{"formula": "Nb2Pd4Pt", "sg": "C2/m, no. 12", "xc": "r²SCAN", "energy above hull [meV/atom]": 63, "cohesive energy [eV/atom]": 5.46, "states at Fermi level [per eV per atom]": 0.76, "unenhanced Sommerfeld coefficient [mJ/(mol K²)]": 12.46, "density [g/cm³]": 12.3, "formation energy with spin-orbit coupling [eV/atom]": -0.463}
{"formula": "Gd2YMg3Pd2Au", "sg": "Amm2, no. 38", "xc": "r²SCAN", "energy above hull [meV/atom]": 4, "cohesive energy [eV/atom]": 3.88, "states at Fermi level [per eV per atom]": 0.72, "unenhanced Sommerfeld coefficient [mJ/(mol K²)]": 15.39, "density [g/cm³]": 7.37, "formation energy with spin-orbit coupling [eV/atom]": -0.681}
{"formula": "FePd12Bi3", "sg": "P4/mmm, no. 123", "xc": "r²SCAN", "energy above hull [meV/atom]": 16, "cohesive energy [eV/atom]": 4.00, "states at Fermi level [per eV per atom]": 0.45, "unenhanced Sommerfeld coefficient [mJ/(mol K²)]": 17.0, "density [g/cm³]": 12.31, "formation energy with spin-orbit coupling [eV/atom]": -0.163}
{"formula": "PtNiSe4", "sg": "C2/m, no. 12", "xc": "PBEsol+DMFT", "electronic heat capacity coefficient γ [mJ/(mol K²)]": 6.630}
{"formula": "NbPt8Ga2", "sg": "C2/m, no. 12", "xc": "r²SCAN", "energy above hull [meV/atom]": 69, "cohesive energy [eV/atom]": 5.76, "states at Fermi level [per eV per atom]": 0.71, "unenhanced Sommerfeld coefficient [mJ/(mol K²)]": 18.4, "density [g/cm³]": 17.66, "formation energy with spin-orbit coupling [eV/atom]": -0.503}
{"formula": "CuSc2SeS3", "sg": "R-3m, no. 166", "xc": "r²SCAN", "energy above hull [meV/atom]": 86, "cohesive energy [eV/atom]": 4.88, "states at Fermi level [per eV per atom]": 0.43, "unenhanced Sommerfeld coefficient [mJ/(mol K²)]": 7.00, "density [g/cm³]": 3.77}
{"formula": "Y4Ru2Cu", "sg": "R-3m", "xc": "r²SCAN", "energy above hull [meV/atom]": 38, "cohesive energy [eV/atom]": 4.99, "states at Fermi level [per eV per atom]": 0.47, "unenhanced Sommerfeld coefficient [mJ/(mol K²)]": 7.77, "density [g/cm³]": 6.59}
{"formula": "NbCo2B2", "sg": "P2_1/m, no. 11", "xc": "r²SCAN", "energy above hull [meV/atom]": 69, "cohesive energy [eV/atom]": 6.08, "states at Fermi level [per eV per atom]": 0.44, "unenhanced Sommerfeld coefficient [mJ/(mol K²)]": 5.15, "density [g/cm³]": 8.00}
{"formula": "AgMnSe2", "sg": "R3m", "xc": "r²SCAN", "energy above hull [meV/atom]": 30, "cohesive energy [eV/atom]": 3.30, "states at Fermi level [per eV per atom]": 0.40, "unenhanced Sommerfeld coefficient [mJ/(mol K²)]": 3.76, "density [g/cm³]": 6.10}
{"formula": "SrNi2Sn2", "sg": "P4/nmm", "xc": "r²SCAN", "energy above hull [meV/atom]": 22, "cohesive energy [eV/atom]": 3.93, "states at Fermi level [per eV per atom]": 0.57, "unenhanced Sommerfeld coefficient [mJ/(mol K²)]": 6.65, "density [g/cm³]": 7.09, "formation energy with spin-orbit coupling [eV/atom]": -0.403}
{"formula": "Mg2Pd5Pt5", "sg": "C2/m, no. 12", "xc": "r²SCAN", "energy above hull [meV/atom]": 63, "cohesive energy [eV/atom]": 4.71, "states at Fermi level [per eV per atom]": 0.97, "unenhanced Sommerfeld coefficient [mJ/(mol K²)]": 27.4, "density [g/cm³]": 14.22, "formation energy with spin-orbit coupling [eV/atom]": -0.342}
{"formula": "diiron phosphide (Fe2P)", "sg": "I4/mcm, no. 140", "xc": "PBEsol+DMFT", "electronic heat capacity coefficient γ [mJ/(mol K²)]": 36.87}
{"formula": "Sb2As3Se9", "sg": "P2_1/c, no. 14", "xc": "r2SCAN+rVV10, harmonic", "ratio of the lowest phonon gap's upper edge to its lower (1 if there is no gap) by r2SCAN": 1.18, "zero-point energy by r2SCAN [meV per atom]": 25.2, "vibrational entropy at 298 K by r2SCAN [J/(mol K)]": 588}
{"formula": "Mg8Ag6Al", "sg": "R-3, no. 148", "xc": "r²SCAN", "energy above hull [meV/atom]": 76, "cohesive energy [eV/atom]": 2.41, "states at Fermi level [per eV per atom]": 0.39, "unenhanced Sommerfeld coefficient [mJ/(mol K²)]": 13.8, "density [g/cm³]": 4.73}
{"formula": "C15 NbCr2", "sg": "Fd-3m, no. 227", "xc": "PET-OMAD-S (machine-learned potential)", "lowest optical phonon at the zone centre (negative if imaginary) [cm⁻¹]": 162.6, "mean linear thermal expansion coefficient at 300 K [10⁻⁶/K]": 8.112, "mean Grüneisen parameter at 300 K": 1.517, "heat capacity at constant pressure at 300 K [J/(mol K)]": 70.62, "entropy at 298.15 K [J/(mol K)]": 93.15, "measured": "heat capacity = 17.45 cal/(mol K) (298 K), standard entropy = 83.7 J/(mol K) (cubic, 298 K)"}
{"formula": "IrO2", "sg": "Pa-3", "xc": "a learned potential, harmonic, on a structure that the potential relaxed and DFT didn't", "ratio of the lowest phonon gap's upper edge to its lower (1 if there is no gap) by a learned potential": 1.17, "zero-point energy by a learned potential [meV per atom]": 82.5, "vibrational entropy at 298 K by a learned potential [J/(mol K)]": 43.8, "measured": "IrO2 (tetragonal, P42/mnm): standard entropy = 51 J/(mol K) (298 K)"}